Simulation summary

Formula & Symmetry & observed & Functional & Result \\
\hline
tetragonal perovskite KCrF$_{3}$ & - & - & r2SCAN+rVV10 & mass per unit volume 3.43 g/cc; energy above the convex hull of competing phases 74 meV per atom; crystal binding energy relative to isolated atoms 4.37 eV/atom \\
gold tantalum sulfide (AuTaS$_{2}$) & P$\bar{6}$m2 & - & r2SCAN & mass per unit volume 9.88 g/cc; energy above the convex hull of competing phases 2 meV per atom; crystal binding energy relative to isolated atoms 5.22 eV/atom; density of states at the Fermi level 0.09 per eV per atom \\
Na$_{4}$Nb$_{3}$SbO$_{12}$ & R3c & - & r2SCAN & mass per unit volume 4.82 g/cc; energy above the convex hull of competing phases 8 meV per atom; crystal binding energy relative to isolated atoms 5.51 eV/atom \\
sodium palladium arsenide (Na$_{3}$Pd$_{4}$As$_{4}$) & Pmmm & - & r2SCAN & mass per unit volume 6.08 g/cc; energy above the convex hull of competing phases 65 meV per atom; crystal binding energy relative to isolated atoms 3.29 eV/atom; density of states at the Fermi level 0.61 per eV per atom \\
cesium silver sulfide (CsAg$_{3}$S$_{8}$) & R$\bar{3}$m & - & r2SCAN & mass per unit volume 3.48 g/cc; energy above the convex hull of competing phases 135 meV per atom; crystal binding energy relative to isolated atoms 2.89 eV/atom \\
Ni-Be-Al compound Ni$_{5}$Be$_{2}$Al & P4/mmm & - & r2SCAN & mass per unit volume 7.16 g/cc; energy above the convex hull of competing phases 16 meV per atom; crystal binding energy relative to isolated atoms 4.73 eV/atom; density of states at the Fermi level 0.61 per eV per atom \\
niobium chloride (NbCl$_{5}$) & P$\bar{1}$ & NbCl5 (C2/m): density 2.77 g/cm³ & r2SCAN+rVV10 & mass per unit volume 2.88 g/cc; energy above the convex hull of competing phases -195 meV per atom; crystal binding energy relative to isolated atoms 3.80 eV/atom \\
RaThBr6 & C2/m & - & r2SCAN+rVV10 & mass per unit volume 5.75 g/cc; energy above the convex hull of competing phases 33 meV per atom; crystal binding energy relative to isolated atoms 4.26 eV/atom \\
Cs8Hf4SbF21 & P3m1 & - & r2SCAN & mass per unit volume 5.04 g/cc; energy above the convex hull of competing phases 43 meV per atom; crystal binding energy relative to isolated atoms 4.97 eV/atom \\
silver nickel fluoride (Ag$_{3}$Ni$_{2}$F$_{7}$) & Cm & - & r2SCAN+U & mass per unit volume 6.27 g/cc \\
manganese technetium oxide (MnTcO$_{3}$) & Pnma & - & r2SCAN+U & mass per unit volume 6.21 g/cc; energy above the convex hull of competing phases 11 meV per atom \\
platinum silicide (Pt$_{8}$Si$_{3}$) & Pm$\bar{3}$m & - & r2SCAN & mass per unit volume 15.65 g/cc; energy above the convex hull of competing phases 11 meV per atom; crystal binding energy relative to isolated atoms 6.05 eV/atom; density of states at the Fermi level 0.35 per eV per atom \\
(H$_{3}$O)SiH$_{3}$F$_{2}$ & P1 & - & r2SCAN+D4 & mass per unit volume 1.40 g/cc; energy above the convex hull of competing phases 237 meV per atom \\
manganese iridium arsenide (MnIrAs) & P2$_{1}$/m & - & r2SCAN & mass per unit volume 11.21 g/cc; energy above the convex hull of competing phases 208 meV per atom; crystal binding energy relative to isolated atoms 4.69 eV/atom; density of states at the Fermi level 0.41 per eV per atom \\
FeB-type YCu & Pnma & - & r2SCAN & mass per unit volume 5.89 g/cc; energy above the convex hull of competing phases -39 meV per atom; crystal binding energy relative to isolated atoms 4.25 eV/atom; density of states at the Fermi level 0.62 per eV per atom \\
TlNi2RhS4 & Fmm2 & - & PBEsol & mass per unit volume 5.20 g/cc; density of states at the Fermi level 0.60 per eV per atom \\
calcium aluminum selenide (CaAl$_{2}$Se$_{4}$) & I$\bar{4}$ & - & PBEsol & mass per unit volume 3.844 g/cc; average nearest-neighbor distance 2.471 Å; lattice constant a 6.588 Å; length of lattice vector c 8.159 Å; mean distance between the calcium site and the 4 closest atoms 2.956 Å \\
sodium cobalt titanium oxide (Na$_{2}$CoTiO$_{4}$) & Imma & - & r2SCAN & mass per unit volume 4.31 g/cc; energy above the convex hull of competing phases 58 meV per atom; crystal binding energy relative to isolated atoms 5.10 eV/atom \\
rubidium potassium aluminum fluoride (Rb$_{2}$KAlF$_{6}$) & I4/m & Rb2KAlF6 (elpasolite, Fm-3m): density 3.554 g/cm³ (single crystal, 293 K, X-ray density, single-crystal X-ray diffraction) & PBE & mass per unit volume 3.39 g/cc; crystal binding energy relative to isolated atoms 4.44 eV/atom \\
strontium iodide (SrI$_{2}$) & R$\bar{3}$m & SrI2 (Pbca): density 4.55 g/cm³, cohesive energy 3.23 eV per atom (heats of formation) & r2SCAN+rVV10 & mass per unit volume 4.16 g/cc; crystal binding energy relative to isolated atoms 3.55 eV/atom \\
Sr$_{3}$Co$_{2}$O$_{5}$Cl$_{2}$ & Fmmm & - & r2SCAN+U & mass per unit volume 4.80 g/cc; energy above the convex hull of competing phases 16 meV per atom \\
rubidium arsenide (Rb$_{3}$As) & Fm$\bar{3}$m & - & r2SCAN+rVV10 & mass per unit volume 3.76 g/cc; energy above the convex hull of competing phases 17 meV per atom; crystal binding energy relative to isolated atoms 1.79 eV/atom \\
Sn$_{3}$IrBO$_{3}$ & R3 & - & r2SCAN+rVV10 & mass per unit volume 7.53 g/cc; energy above the convex hull of competing phases 98 meV per atom; crystal binding energy relative to isolated atoms 5.49 eV/atom \\
Na3VF6 & P21/c & density 3.09 g/cm³ (cryolite, powder) & r2SCAN+U & mass per unit volume 3.15 g/cc; energy above the convex hull of competing phases -20 meV per atom \\